Computed values

Task: estimate the r2SCAN, without spin-orbit coupling, averaged at 300 K, over all directions result for MgHgSe2 (I-42d).
Answer: average hole effective mass 1.03 mₑ

Task: estimate the DFT-r2SCAN result for tetragonal Sc2TaIr9 (P4/mmm).
Answer: density of states at the Fermi energy 0.92 per eV per atom

Task: estimate the DFT-r2SCAN result for monoclinic Pu2C2Br (C2/c).
Answer: C–C nearest-neighbor distance 1.37 Å, d_NN(Pu–C) 2.29 Å and d_NN(Pu–Br) 3.16 Å

Task: estimate the DFT-r2SCAN result for tin-119 Mössbauer spectra of tetragonal Rh3SnB (I4/mcm).
Answer: Sn isomer shift relative to CaSnO3 or SnO2 1.49 mm/s, Mössbauer quadrupole splitting of tin 0.88 mm/s, main component V_zz of the EFG tensor at Sn -10.6 ×10²¹ V/m² and Sn quadrupolar asymmetry parameter η_Q 0.00

Q: What does DFT-PBEsol give for tetragonal CoNi2Pb (P4/mmm)?
A: The crystallographic density D_x is 12.12 g/cc, the mean nearest-neighbour distance is 2.629 Å, the cell parameter a is 3.717 Å, the cell parameter along the c axis is 3.804 Å and the ⟨d_NN⟩ (Pb site, 12-fold coordination) is 2.649 Å.

Task: estimate the DFT-r2SCAN result for orthorhombic Nb2Ni3Se8 (Pbam).
Answer: d_NN(Ni–Se) 2.32 Å and d_NN(Nb–Se) 2.54 Å

Task: estimate the r2SCAN+U result for trigonal YCrWO6 (P-31c).
Answer: average Y Bader charge 2.35 e, average Cr Bader charge 1.88 e, average W Bader charge 3.23 e and average O Bader charge -1.24 e

Q: What does r2SCAN+rVV10 give for rhombohedral Bi5Al3Cl12 (R-3c)?
A: The average Bi Bader charge is 0.49 e, the average Al Bader charge is 2.46 e and the average Cl Bader charge is -0.82 e.

Task: estimate the DFT-r2SCAN result for HP-bismuth trioxide (P31c) (-1.6% (0001) biaxial strain) (remark: without LO-TO splitting).
Answer: highest Γ-point phonon frequency 571 1/cm

Q: What does r2SCAN with HSE06 band edges give for substitutional aluminum on the magnesium site in cubic magnesium orthogermanate (Fd-3m) (remark: further charges may be stable)?
A: The number of unpaired electrons per defect of charge +1 is 0.00 and the number of unpaired electrons per defect of charge 0 is 1.

Task: estimate the DFT-r2SCAN result for ZrSi2-type LuGe2.
Answer: crystallographic density D_x 8.88 g/cc, ΔE vs. competing phases 8 meV/atom, cohesive energy (E_coh) 4.62 eV atom⁻¹ and density of states at the Fermi energy 0.37 per eV per atom

Task: estimate the DFT-r2SCAN result for tetragonal La2RuPd3Ge4 (P-4m2).
Answer: reflectance at a wavelength of 450 nm 48 %, reflectance at a wavelength of 550 nm 51 %, reflectance at a wavelength of 633 nm 55 % and reflectance at a wavelength of 650 nm 56 %